Computed values

HSE06 + SOC run on HfNb(PO4)3 (#161), CB electrons finished: S (300 K, doping 1e+18 cm⁻³) = -716 μV K⁻¹, S (300 K, doping 1e+19 cm⁻³) = -518 μV K⁻¹, S (300 K, doping 1e+20 cm⁻³) = -319 μV K⁻¹, S (300 K, doping 1e+21 cm⁻³) = -116 μV K⁻¹
HSE06 + SOC run on BiScO3 (C2/c), holes finished: S (300 K, doping 1e+18 cm⁻³) = 633 μV K⁻¹, S (300 K, doping 1e+19 cm⁻³) = 435 μV K⁻¹, S (300 K, doping 1e+20 cm⁻³) = 244 μV K⁻¹, S (300 K, doping 1e+21 cm⁻³) = 98 μV K⁻¹
HSE06 + SOC run on Ba3Mo2O9 (R-3c), holes (remark: The holes are so heavy that they may hop rather than move in bands, which the calculation assumes) finished: S (300 K, doping 1e+18 cm⁻³) = 702 μV K⁻¹, S (300 K, doping 1e+19 cm⁻³) = 504 μV K⁻¹, S (300 K, doping 1e+20 cm⁻³) = 305 μV K⁻¹, S (300 K, doping 1e+21 cm⁻³) = 109 μV K⁻¹
HSE06 + SOC run on C4H6ClLiO6 (#2), CB electrons (remark: The electrons are so heavy that they may hop rather than move in bands, which the calculation assumes) finished: S (300 K, doping 1e+18 cm⁻³) = -708 μV K⁻¹, S (300 K, doping 1e+19 cm⁻³) = -510 μV K⁻¹, S (300 K, doping 1e+20 cm⁻³) = -312 μV K⁻¹, S (300 K, doping 1e+21 cm⁻³) = -126 μV K⁻¹
HSE06 + SOC run on Y2AgCuO4 (#187), hole transport finished: S (300 K, doping 1e+18 cm⁻³) = 691 μV K⁻¹, S (300 K, doping 1e+19 cm⁻³) = 493 μV K⁻¹, S (300 K, doping 1e+20 cm⁻³) = 295 μV K⁻¹, S (300 K, doping 1e+21 cm⁻³) = 111 μV K⁻¹
r2SCAN + SOC run on AlN (Fm-3m), electrons finished: S (300 K, doping 1e+18 cm⁻³) = -474 μV K⁻¹, S (300 K, doping 1e+19 cm⁻³) = -280 μV K⁻¹, S (300 K, doping 1e+20 cm⁻³) = -112 μV K⁻¹, S (300 K, doping 1e+21 cm⁻³) = -34 μV K⁻¹
r2SCAN + SOC run on Sn2Nb2O7 (C2/m), holes finished: S (300 K, doping 1e+18 cm⁻³) = 515 μV K⁻¹, S (300 K, doping 1e+19 cm⁻³) = 319 μV K⁻¹, S (300 K, doping 1e+20 cm⁻³) = 139 μV K⁻¹, S (300 K, doping 1e+21 cm⁻³) = 39 μV K⁻¹
HSE06 + SOC run on CaAgP3O9 (P-1), electrons finished: S (300 K, doping 1e+18 cm⁻³) = -428 μV K⁻¹, S (300 K, doping 1e+19 cm⁻³) = -235 μV K⁻¹, S (300 K, doping 1e+20 cm⁻³) = -81 μV K⁻¹
HSE06 + SOC run on Ca3WO6 (tricalcium tungstate) (#148), hole transport (remark: The holes are so heavy that they may hop rather than move in bands, which the calculation assumes) finished: S (300 K, doping 1e+18 cm⁻³) = 772 μV K⁻¹, S (300 K, doping 1e+19 cm⁻³) = 574 μV K⁻¹, S (300 K, doping 1e+20 cm⁻³) = 375 μV K⁻¹, S (300 K, doping 1e+21 cm⁻³) = 175 μV K⁻¹
HSE06 + SOC run on Tl3AsO4 (thallium(I) arsenate) (#173), hole transport finished: S (300 K, doping 1e+18 cm⁻³) = 650 μV K⁻¹, S (300 K, doping 1e+19 cm⁻³) = 451 μV K⁻¹, S (300 K, doping 1e+20 cm⁻³) = 254 μV K⁻¹, S (300 K, doping 1e+21 cm⁻³) = 72 μV K⁻¹
r2SCAN + SOC run on Ba3Ca2Si2N6 (#15), CB electrons finished: S (300 K, doping 1e+18 cm⁻³) = -429 μV K⁻¹, S (300 K, doping 1e+19 cm⁻³) = -237 μV K⁻¹, S (300 K, doping 1e+20 cm⁻³) = -83 μV K⁻¹
r2SCAN + SOC run on ZnGaSnSb3 (#44), hole transport (remark: The undoped crystal's own electrons and holes change the coefficient by 10 μV/K or more up to 10¹⁹ per cm³ at 300 K, up to 10²⁰ at 600 K and up to 10²⁰ at 900 K, and the second set's often at heavier doping and lower temperature too. Those values, of which some even have their sign reversed, hang on the gap, and on giving electrons and holes the same relaxation time. r2SCAN can close a real gap) finished: S (300 K, doping 1e+18 cm⁻³) = -52 μV K⁻¹, S (300 K, doping 1e+19 cm⁻³) = 107 μV K⁻¹, S (300 K, doping 1e+20 cm⁻³) = 71 μV K⁻¹
r2SCAN + SOC run on Rb2AgAsS4 (#2), hole transport finished: S (300 K, doping 1e+18 cm⁻³) = 664 μV K⁻¹, S (300 K, doping 1e+19 cm⁻³) = 466 μV K⁻¹, S (300 K, doping 1e+20 cm⁻³) = 272 μV K⁻¹, S (300 K, doping 1e+21 cm⁻³) = 99 μV K⁻¹
HSE06 + SOC run on tetragonal ADA (ammonium dihydrogen arsenate), CB electrons finished: S (300 K, doping 1e+18 cm⁻³) = -409 μV K⁻¹, S (300 K, doping 1e+19 cm⁻³) = -218 μV K⁻¹, S (300 K, doping 1e+20 cm⁻³) = -72 μV K⁻¹
HSE06 run on double perovskite barium holmium niobate, hole transport finished: S (300 K, doping 1e+18 cm⁻³) = 744 μV K⁻¹, S (300 K, doping 1e+19 cm⁻³) = 546 μV K⁻¹, S (300 K, doping 1e+20 cm⁻³) = 349 μV K⁻¹, S (300 K, doping 1e+21 cm⁻³) = 162 μV K⁻¹
HSE06 + SOC run on BaAu2F12 (P-4m2), electrons finished: S (300 K, doping 1e+18 cm⁻³) = -634 μV K⁻¹, S (300 K, doping 1e+19 cm⁻³) = -436 μV K⁻¹, S (300 K, doping 1e+20 cm⁻³) = -247 μV K⁻¹, S (300 K, doping 1e+21 cm⁻³) = -93 μV K⁻¹
r2SCAN + SOC run on Ag3In(AsO4)2 (#12), CB electrons (remark: The undoped crystal's own electrons and holes change the coefficient by 10 μV/K or more up to 10¹⁸ per cm³ at 900 K, and the second set's often at heavier doping and lower temperature too. Those values hang on the gap, and on giving electrons and holes the same relaxation time. r2SCAN usually makes a gap too narrow. HSE06 gives these bands a gap of 2.00 eV) finished: S (300 K, doping 1e+18 cm⁻³) = -343 μV K⁻¹, S (300 K, doping 1e+19 cm⁻³) = -160 μV K⁻¹, S (300 K, doping 1e+20 cm⁻³) = -44 μV K⁻¹
HSE06 + SOC run on Ba2BiNbO6 (#148), hole transport finished: S (300 K, doping 1e+18 cm⁻³) = 485 μV K⁻¹, S (300 K, doping 1e+19 cm⁻³) = 294 μV K⁻¹, S (300 K, doping 1e+20 cm⁻³) = 128 μV K⁻¹, S (300 K, doping 1e+21 cm⁻³) = 40 μV K⁻¹
r2SCAN + SOC run on IrSb2 (#14), CB electrons (remark: The undoped crystal's own electrons and holes change the coefficient by 10 μV/K or more up to 10¹⁸ per cm³ at 600 K and up to 10²⁰ at 900 K, and the second set's often at heavier doping and lower temperature too. Those values, of which some even have their sign reversed, hang on the gap, and on giving electrons and holes the same relaxation time. HSE06 gives these bands a gap of 0.81 eV) finished: S (300 K, doping 1e+18 cm⁻³) = -617 μV K⁻¹, S (300 K, doping 1e+19 cm⁻³) = -421 μV K⁻¹, S (300 K, doping 1e+20 cm⁻³) = -234 μV K⁻¹, S (300 K, doping 1e+21 cm⁻³) = -81 μV K⁻¹
HSE06 + SOC run on CrN2 (P-6m2), holes finished: S (300 K, doping 1e+18 cm⁻³) = 395 μV K⁻¹, S (300 K, doping 1e+19 cm⁻³) = 209 μV K⁻¹, S (300 K, doping 1e+20 cm⁻³) = 89 μV K⁻¹, S (300 K, doping 1e+21 cm⁻³) = 27 μV K⁻¹
r2SCAN + SOC run on Ba2RuH6 (#225), CB electrons finished: S (300 K, doping 1e+18 cm⁻³) = -671 μV K⁻¹, S (300 K, doping 1e+19 cm⁻³) = -473 μV K⁻¹, S (300 K, doping 1e+20 cm⁻³) = -278 μV K⁻¹, S (300 K, doping 1e+21 cm⁻³) = -102 μV K⁻¹
r2SCAN + SOC run on HgSnSe (P3m1), electrons (remark: The undoped crystal's own electrons and holes change the coefficient by 10 μV/K or more up to 10²⁰ per cm³ at 300 K, up to 10²¹ at 600 K and up to 10²¹ at 900 K, and the second set's often at heavier doping and lower temperature too. Those values hang on the overlap, and on giving electrons and holes the same relaxation time. r2SCAN can close a real gap. HSE06 gives these bands no gap) finished: S (300 K, doping 1e+18 cm⁻³) = -14 μV K⁻¹, S (300 K, doping 1e+19 cm⁻³) = -15 μV K⁻¹, S (300 K, doping 1e+20 cm⁻³) = -20 μV K⁻¹, S (300 K, doping 1e+21 cm⁻³) = -32 μV K⁻¹
HSE06 + SOC run on KNiIO6 (P312), electrons finished: S (300 K, doping 1e+18 cm⁻³) = -743 μV K⁻¹, S (300 K, doping 1e+19 cm⁻³) = -545 μV K⁻¹, S (300 K, doping 1e+20 cm⁻³) = -348 μV K⁻¹, S (300 K, doping 1e+21 cm⁻³) = -160 μV K⁻¹
HSE06 + SOC run on Cu2ZnGeTe4 (#121), CB electrons finished: S (300 K, doping 1e+18 cm⁻³) = -352 μV K⁻¹, S (300 K, doping 1e+19 cm⁻³) = -172 μV K⁻¹, S (300 K, doping 1e+20 cm⁻³) = -55 μV K⁻¹
r2SCAN + SOC run on NASICON sodium zirconium phosphate, hole transport finished: S (300 K, doping 1e+18 cm⁻³) = 612 μV K⁻¹, S (300 K, doping 1e+19 cm⁻³) = 414 μV K⁻¹, S (300 K, doping 1e+20 cm⁻³) = 222 μV K⁻¹, S (300 K, doping 1e+21 cm⁻³) = 66 μV K⁻¹
r2SCAN + SOC run on NaAuSe2 (#14), CB electrons (remark: The undoped crystal's own electrons and holes change the coefficient by 10 μV/K or more up to 10¹⁸ per cm³ at 900 K, and the second set's often at heavier doping and lower temperature too. Those values hang on the gap, and on giving electrons and holes the same relaxation time. r2SCAN usually makes a gap too narrow. HSE06 gives these bands a gap of 1.56 eV) finished: S (300 K, doping 1e+18 cm⁻³) = -651 μV K⁻¹, S (300 K, doping 1e+19 cm⁻³) = -453 μV K⁻¹, S (300 K, doping 1e+20 cm⁻³) = -260 μV K⁻¹, S (300 K, doping 1e+21 cm⁻³) = -91 μV K⁻¹
HSE06 + SOC run on La3PtGa5O14 (#150), hole transport (remark: The holes are so heavy that they may hop rather than move in bands, which the calculation assumes) finished: S (300 K, doping 1e+18 cm⁻³) = 734 μV K⁻¹, S (300 K, doping 1e+19 cm⁻³) = 536 μV K⁻¹, S (300 K, doping 1e+20 cm⁻³) = 338 μV K⁻¹, S (300 K, doping 1e+21 cm⁻³) = 135 μV K⁻¹
HSE06 + SOC run on K3HSe2O8 (tripotassium hydrogen diselenate) (#15), hole transport finished: S (300 K, doping 1e+18 cm⁻³) = 686 μV K⁻¹, S (300 K, doping 1e+19 cm⁻³) = 487 μV K⁻¹, S (300 K, doping 1e+20 cm⁻³) = 290 μV K⁻¹, S (300 K, doping 1e+21 cm⁻³) = 109 μV K⁻¹
r2SCAN + SOC run on orthorhombic silicon phosphide (#36), hole transport finished: S (300 K, doping 1e+18 cm⁻³) = 543 μV K⁻¹, S (300 K, doping 1e+19 cm⁻³) = 346 μV K⁻¹, S (300 K, doping 1e+20 cm⁻³) = 162 μV K⁻¹
HSE06 + SOC run on CsYbBr3 (Pm-3m), electrons finished: S (300 K, doping 1e+18 cm⁻³) = -352 μV K⁻¹, S (300 K, doping 1e+19 cm⁻³) = -165 μV K⁻¹, S (300 K, doping 1e+20 cm⁻³) = -46 μV K⁻¹
HSE06 + SOC run on AgVF6 (C2/m), holes finished: S (300 K, doping 1e+18 cm⁻³) = 688 μV K⁻¹, S (300 K, doping 1e+19 cm⁻³) = 490 μV K⁻¹, S (300 K, doping 1e+20 cm⁻³) = 296 μV K⁻¹, S (300 K, doping 1e+21 cm⁻³) = 130 μV K⁻¹
HSE06 + SOC run on Li3B7O12 (P-1), electrons finished: S (300 K, doping 1e+18 cm⁻³) = -454 μV K⁻¹, S (300 K, doping 1e+19 cm⁻³) = -260 μV K⁻¹, S (300 K, doping 1e+20 cm⁻³) = -96 μV K⁻¹, S (300 K, doping 1e+21 cm⁻³) = -22 μV K⁻¹